First-principles data

[r²SCAN] Li4Sc3InTe8 (space group C2/m, No. 12): mean atomic volume = 26.1 A^3/atom
[HSE06] MnHgS2 (space group P3m1, No. 156): mean atomic volume = 24.3 A^3/atom
[r²SCAN+U] SrCoO2F (space group P21/m, No. 11), nonmagnetic calculation: mean atomic volume = 13.3 A^3/atom
[PBEsol] Hf8Si (space group I4/mmm, No. 139): mean atomic volume = 20.3 A^3/atom
[r²SCAN+U] Mg5MnV2O8 (space group Pm, No. 6): mean atomic volume = 9.7 A^3/atom
[r²SCAN] BaAuZn2 (space group R-3m, No. 166): mean atomic volume = 25.0 A^3/atom
[r²SCAN+U] Sr2Mo0.25Ru0.75O4 (space group I4/mmm, No. 139), disordered solid solution (remark: One of its two starts of the spins gave no result, and may have been far lower, so its energies are only upper limits): mean atomic volume = 13.8 A^3/atom
[PET-OMat-S+D3(BJ) (machine-learned potential)] C12H4F4Cl2O2 (space group P-1, No. 2) (remark: doubtful: it relaxed to a cell whose proportions differ from the given one's by over 8%): mean atomic volume = 12.9 A^3/atom
[r²SCAN+rVV10] NaLi2AsSe4 (space group I-42m, No. 121): mean atomic volume = 23.8 A^3/atom
[r²SCAN+rVV10] CuTaWO7 (space group Cc, No. 9): mean atomic volume = 11.1 A^3/atom
[r²SCAN] Ga2Mo3O12 (space group Pbcn, No. 60): mean atomic volume = 15.9 A^3/atom
[HSE06] SrCaAuP (space group F-43m, No. 216): mean atomic volume = 24.8 A^3/atom